DFT results

Task: estimate the SCAN result for ScVTa2O8 (space group Imm2) (remark: another spin order may be lower).
Answer: magnetic moment per formula unit 2.00 μB

Q: What does DFT-r2SCAN give for Sm2O3 (space group Ia-3) (remark: 4f moments left out)?
A: The total spin moment per formula unit is 0.00 μB.

Task: estimate the DFT-r2SCAN result for CeGaIr (space group P-62m).
Answer: total spin moment 0.00 μB/formula unit

Q: What does DFT-r2SCAN give for AlCoIrNi (space group Pmmm) (remark: another spin order may be lower)?
A: The magnetic moment is 2.52 μB/formula unit.

Q: What does r2SCAN+rVV10 give for PtPo2 (space group P-3m1)?
A: The net magnetic moment is 0.00 μB per formula unit.

Task: estimate the DFT-r2SCAN result for MnN4Sc3 (space group Pm-3m).
Answer: magnetic moment 3.98 μB per formula unit

Q: What does DFT-r2SCAN give for AlGeNd (space group I41md) (remark: 4f moments left out)?
A: The total spin moment is 0.00 μB/formula unit.

Task: estimate the DFT-PBE result for Cl3Os2ReS4 (space group I4/m).
Answer: net magnetic moment 0.00 μB/formula unit

Task: estimate the DFT-PBEsol result for Fe2Mg4NbRh8Zr (space group I4/mmm) (remark: another spin order may be lower).
Answer: magnetic moment 8.71 μB per formula unit

Q: What does DFT-r2SCAN give for CoGa2Mn (space group P42/mnm)?
A: The net magnetic moment is 4.7 μB per formula unit.

Task: estimate the DFT-r2SCAN result for FeLaN2 (space group I-42d).
Answer: net moment per formula unit 0.00 μB

Task: estimate the optB86b-vdW result for CsCl-type LuPd (space group Pm-3m).
Answer: magnetic moment 0.00 μB/formula unit

Q: What does DFT-r2SCAN give for AlCoY2 (space group P63/mmc) (remark: the magnetic order is undecided)?
A: The magnetic moment is 0.00 μB per formula unit.

Task: estimate the DFT-r2SCAN result for GdMg3 (space group Fm-3m).
Answer: net magnetic moment 0.00 μB/formula unit

Q: What does BLYP give for orthorhombic FeLuO3 (remark: in its own antiferromagnetic order)?
A: The total spin moment is 0.00 μB/formula unit.

Q: What does DFT-r2SCAN give for rock-salt TaC (space group Fm-3m)?
A: The total magnetic moment is 0.00 μB/formula unit.

Task: estimate the DFT-r2SCAN result for Ge2Mn3Ni7 (space group I4/mmm).
Answer: magnetic moment 14.72 μB per formula unit

Task: estimate the DFT-HSE06 result for AlCuFe (space group P4/nmm).
Answer: total spin moment 2.59 μB/formula unit

Task: estimate the r2SCAN+rVV10 result for Sc3TaN4 (space group Cmmm).
Answer: net moment 0.00 μB/formula unit

Task: estimate the DFT-r2SCAN result for Ru2Si (space group Pnma).
Answer: magnetic moment 0.00 μB per formula unit

Task: estimate the DFT-r2SCAN result for Cu4V (space group C2/m) (remark: not the ground state).
Answer: magnetic moment 0.00 μB per formula unit

Task: estimate the DFT-HSE06 result for O8Sr6Zr (space group Fm-3m).
Answer: total spin moment per formula unit 0.00 μB

Q: What does DFT (LDA) give for Fe2Mn (space group Fmmm) (remark: another spin order may be lower)?
A: The magnetic moment is 4.84 μB/formula unit.

Task: estimate the r2SCAN+rVV10 result for ClF6NbRb2 (space group Fmm2).
Answer: net moment per formula unit 0.00 μB

Q: What does DFT-r2SCAN give for Pu2Pt2In (space group P4/mbm) (remark: not the ground state)?
A: The total spin moment is 10.22 μB/formula unit.

Task: estimate the DFT-HSE06 result for Al2BaHfO8Sr2 (space group P-3).
Answer: total spin moment 0.00 μB per formula unit

Q: What does DFT-PBEsol give for Cu2SbSe4 (space group I-42m)?
A: The total spin moment is 0.00 μB per formula unit.

Task: estimate the PBEsol+U result for defect antifluorite CoLi6O4 (remark: other calculations of this phase find no net moment).
Answer: total magnetic moment 3.00 μB per formula unit

Q: What does DFT-r2SCAN give for NiPuRbS3 (space group Cmcm)?
A: The magnetic moment per formula unit is 3.0 μB.

Q: What does LAK give for Cu3VZr2 (space group R-3m) (remark: another spin order may be lower)?
A: The magnetic moment is 0.96 μB per formula unit.

Task: estimate the HSEsol result for Al5Fe (space group P-62m) (remark: another spin order may be lower).
Answer: total spin moment 1.71 μB/formula unit

Task: estimate the DFT-r2SCAN result for Nb48PSi15 (space group P1).
Answer: total magnetic moment per formula unit 0.00 μB